Calculated properties

[r²SCAN] Ga1 Mg2 Ru1 Sr1 [P4/mmm]: reflectance (450 nm) = 33 %, reflectance (550 nm) = 39 %, reflectance (633 nm) = 38 %, reflectance (650 nm) = 37 %
[r²SCAN] Au2 In2 Rb1 [C2/m]: reflectance (450 nm) = 52 %, reflectance (550 nm) = 53 %, reflectance (633 nm) = 60 %, reflectance (650 nm) = 63 %
[r²SCAN] Ca2Ni4InSb3 [P-4m2]: reflectance (450 nm) = 31 %, reflectance (550 nm) = 45 %, reflectance (633 nm) = 52 %, reflectance (650 nm) = 51 %
[r²SCAN] C1 O1 Ti2 [I4_1/amd]: reflectance (450 nm) = 28 %, reflectance (550 nm) = 48 %, reflectance (633 nm) = 62 %, reflectance (650 nm) = 63 %
[r²SCAN+rVV10] Bi1 P1 Si1 [Cc]: reflectance (450 nm) = 43 %, reflectance (550 nm) = 36 %, reflectance (633 nm) = 30 %, reflectance (650 nm) = 29 %
[r²SCAN] Cu1 Pt2 Sn1 [Pmmn]: reflectance (450 nm) = 45 %, reflectance (550 nm) = 50 %, reflectance (633 nm) = 55 %, reflectance (650 nm) = 56 %
[r²SCAN] NbNi15Sn4 [P4/mmm]: reflectance (450 nm) = 53 %, reflectance (550 nm) = 60 %, reflectance (633 nm) = 65 %, reflectance (650 nm) = 66 %
[r²SCAN] Ag1 Al8 [I4/mmm]: reflectance (450 nm) = 86 %, reflectance (550 nm) = 84 %, reflectance (633 nm) = 83 %, reflectance (650 nm) = 83 %
[r²SCAN] Pt2 Rh1 Y5 [Pbam]: reflectance (450 nm) = 33 %, reflectance (550 nm) = 53 %, reflectance (633 nm) = 56 %, reflectance (650 nm) = 56 %
[r²SCAN] Bi1 O4 Pd2 [P-1]: reflectance (450 nm) = 31 %, reflectance (550 nm) = 32 %, reflectance (633 nm) = 34 %, reflectance (650 nm) = 33 %
[r²SCAN] YCuAl [P-62m]: reflectance (450 nm) = 51 %, reflectance (550 nm) = 53 %, reflectance (633 nm) = 54 %, reflectance (650 nm) = 54 %
[r²SCAN] Cu2 In1 Pt6 [P4_2/mnm]: reflectance (450 nm) = 61 %, reflectance (550 nm) = 67 %, reflectance (633 nm) = 69 %, reflectance (650 nm) = 69 %
[r²SCAN] SrCaMgZn [F-43m]: reflectance (450 nm) = 59 %, reflectance (550 nm) = 62 %, reflectance (633 nm) = 58 %, reflectance (650 nm) = 57 %
[r²SCAN] Ag1 Mg4 Sc5 [P4/mmm]: reflectance (450 nm) = 54 %, reflectance (550 nm) = 55 %, reflectance (633 nm) = 55 %, reflectance (650 nm) = 55 %
[r²SCAN] Au2 Ga1 Sr2 [C2/m]: reflectance (450 nm) = 45 %, reflectance (550 nm) = 57 %, reflectance (633 nm) = 59 %, reflectance (650 nm) = 59 %
[r²SCAN] Al1 Fe2 Si1 [P4/mmm]: reflectance (450 nm) = 44 %, reflectance (550 nm) = 49 %, reflectance (633 nm) = 45 %, reflectance (650 nm) = 44 %
[r²SCAN] WNi4Ir [F-43m]: reflectance (450 nm) = 65 %, reflectance (550 nm) = 68 %, reflectance (633 nm) = 68 %, reflectance (650 nm) = 68 %
[r²SCAN] Ta3 W1 [Cmcm]: reflectance (450 nm) = 47 %, reflectance (550 nm) = 45 %, reflectance (633 nm) = 47 %, reflectance (650 nm) = 49 %
[r²SCAN] SrRhIr2Ga4 [R-3m]: reflectance (450 nm) = 44 %, reflectance (550 nm) = 54 %, reflectance (633 nm) = 55 %, reflectance (650 nm) = 54 %
[r²SCAN] YPtP [P-6m2]: reflectance (450 nm) = 36 %, reflectance (550 nm) = 39 %, reflectance (633 nm) = 46 %, reflectance (650 nm) = 46 %
[r²SCAN] Fe1 Hf2 Ta1 [P4/mmm]: reflectance (450 nm) = 47 %, reflectance (550 nm) = 54 %, reflectance (633 nm) = 58 %, reflectance (650 nm) = 59 %
[r²SCAN] Rh2Se3 [R-3c]: reflectance (450 nm) = 52 %, reflectance (550 nm) = 52 %, reflectance (633 nm) = 49 %, reflectance (650 nm) = 49 %
[r²SCAN] Cu1 Pt3 Sr2 Zn4 [P-4m2]: reflectance (450 nm) = 51 %, reflectance (550 nm) = 64 %, reflectance (633 nm) = 65 %, reflectance (650 nm) = 64 %
[r²SCAN] Ca2Rh5AlSi2 [P4/mbm]: reflectance (450 nm) = 42 %, reflectance (550 nm) = 51 %, reflectance (633 nm) = 54 %, reflectance (650 nm) = 53 %
[r²SCAN] Cu1 Tc4 Ti5 [P4/mmm]: reflectance (450 nm) = 56 %, reflectance (550 nm) = 55 %, reflectance (633 nm) = 54 %, reflectance (650 nm) = 54 %
[r²SCAN] BiHfSnO6 [P42nm]: reflectance (450 nm) = 14 %, reflectance (550 nm) = 19 %, reflectance (633 nm) = 19 %, reflectance (650 nm) = 18 %
[r²SCAN] Ba3 La1 O9 Ta2 [P-3m1]: reflectance (450 nm) = 10 %, reflectance (550 nm) = 7 %, reflectance (633 nm) = 4 %, reflectance (650 nm) = 4 %
[r²SCAN] Ga4 Nb1 Rh5 [P4/mmm]: reflectance (450 nm) = 48 %, reflectance (550 nm) = 51 %, reflectance (633 nm) = 52 %, reflectance (650 nm) = 52 %
[r²SCAN] Ca3 Ni2 Si3 [Cmcm]: reflectance (450 nm) = 44 %, reflectance (550 nm) = 47 %, reflectance (633 nm) = 45 %, reflectance (650 nm) = 47 %
[r²SCAN] In5 Mg1 Sn4 [P4/mmm]: reflectance (450 nm) = 87 %, reflectance (550 nm) = 84 %, reflectance (633 nm) = 86 %, reflectance (650 nm) = 86 %
[r²SCAN] Ti4RhPd3 [P4/mmm]: reflectance (450 nm) = 47 %, reflectance (550 nm) = 49 %, reflectance (633 nm) = 55 %, reflectance (650 nm) = 57 %
[r²SCAN+rVV10] Ca3 Sb2 Y1 [Immm]: reflectance (450 nm) = 37 %, reflectance (550 nm) = 33 %, reflectance (633 nm) = 31 %, reflectance (650 nm) = 31 %